First-principles data

With PET-MAD-S 1.6 (machine-learned potential), we obtain for CdZn4Mg6Si (Cmmm) a volume of the conventional unit cell (24 atoms) of 429.8 Å³.

With HSEsol, we obtain for BeSe (P63mc) a cell volume V (Z = 4) of 134.0 Å³ and a volume per atom of 16.75 Å³.

With DFT (PBEsol), we obtain for CaBaSi4 (P6/mmm) a cell volume of 263.6 Å³ and a number of formula units Z of 2.

With rMS-RPBEl, we obtain for HfAu4Zn (Cmmm) a unit cell volume of 206.3 Å³, a number of formula units Z of 2 and a volume per atom of 17.20 Å³.